Calculated properties

Task: estimate the r2SCAN+D3(BJ) result for tetragonal BeS in P4/nmm, #129.
Answer: unit-cell volume (4 atoms) 63.13 Å³ and volume per atom 15.78 Å³

Task: estimate the PBE+U result for EuY3Pd4Ge4 in Pmmn.
Answer: unit-cell volume (24 atoms) 484.8 Å³

Q: What does DFT (r2SCAN) give for monoclinic O₁₀Pm₆ in C2/m, #12?
A: The unit-cell volume is 479.7 Å³ and the number of atoms in the cell is 32.

Q: What does r2SCAN+SOC give for rock-salt GeSe in Fm-3m?
A: The unit-cell volume is 177.3 Å³ and the number of atoms in the cell is 8.

Task: estimate the DFT (PBEsol) result for Heusler InNi₂Zr in Fm3̄m, #225.
Answer: unit-cell volume 241.9 Å³ and number of formula units Z 4

Task: estimate the PET-OMat-S (machine-learned potential) result for cubic Cu₁₆Rh₄Ta₃Ti in P4̄3m, #215.
Answer: unit-cell volume (24 atoms) 309.6 Å³

Q: What does DFT (PBEsol) give for monoclinic Al₃As₃InSb in Cm, #8?
A: The unit-cell volume is 412.0 Å³, the number of formula units Z is 2 and the volume per atom is 25.75 Å³.

Q: What does MACE-MPA-0 (machine-learned potential) give for cubic CoFePd₂ in Fm3̄m, #225?
A: The unit-cell volume (Z = 4) is 225.9 Å³.

Task: estimate the DFT (r2SCAN) result for rhombohedral NeO₆Si₃ in R3̄m, #166.
Answer: unit-cell volume (hexagonal axes) 912.6 Å³ and number of atoms in the cell 60

Task: estimate the r2SCAN+U result for orthorhombic Fe₈Ga₃O₁₆ in Cmc2₁, #36.
Answer: unit-cell volume 1151 Å³ and number of atoms in the cell 108

Q: What does DFT (PBEsol) give for orthorhombic GeNiPd in Pmn2₁, #31?
A: The unit-cell volume (Z = 4) is 158.8 Å³.

Q: What does DFT (r2SCAN) give for tetragonal BLuPt₃ in P4mm, #99?
A: The unit-cell volume is 77.44 Å³ and the number of atoms in the cell is 5.

Task: estimate the DFT (PBEsol) result for Hf2CrIr in P4/mmm.
Answer: unit-cell volume 65.84 Å³ and number of atoms in the cell 4

Task: estimate the PET-OMat-S (machine-learned potential) result for monoclinic GeSi₆Sn₅ in Cm, #8.
Answer: unit-cell volume 689.5 Å³ and number of formula units Z 2

Q: What does rVV10 give for orthorhombic Ge₂Te in Cmcm, #63?
A: The unit-cell volume (12 atoms) is 352.7 Å³.

Task: estimate the EAM (force field) result for cubic AlCo₄Ta in F4̄3m, #216.
Answer: unit-cell volume (Z = 4) 315.2 Å³ and volume per atom 13.13 Å³

Task: estimate the AM05 result for γ′-AlNi₃ (remark: doubtful).
Answer: unit-cell volume (4 atoms) 43.26 Å³

Q: What does hybrid DFT (HSE06) give for cubic AlIrRhZn in P4̄3m, #215?
A: The unit-cell volume is 212.8 Å³, the number of formula units Z is 4 and the volume per atom is 13.30 Å³.

Task: estimate the DFT (PBE) result for ZrCu2Be in Fm-3m.
Answer: unit-cell volume 223.2 Å³, number of atoms in the cell 16 and volume per atom 13.95 Å³

Task: estimate the hybrid DFT (HSE06) result for cubic GeMnRhRu in F4̄3m, #216.
Answer: unit-cell volume 217.4 Å³ and number of formula units Z 4

Q: What does PET-OMat-S (machine-learned potential) give for orthorhombic As₃Ga₄P in Amm2, #38?
A: The unit-cell volume is 368.9 Å³ and the number of atoms in the cell is 16.

Q: What does DFT (r2SCAN) give for monoclinic CoGe₂ in C2/m, #12?
A: The unit-cell volume is 171.0 Å³, the number of formula units Z is 4 and the volume per atom is 14.25 Å³.

Q: What does DFT (PBEsol) give for V3AuN in Pm-3m?
A: The unit-cell volume (5 atoms) is 60.38 Å³ and the volume per atom is 12.08 Å³.

Task: estimate the DFT (r2SCAN) result for orthorhombic AlNbZr in Pmm2, #25.
Answer: unit-cell volume (Z = 10) 559.5 Å³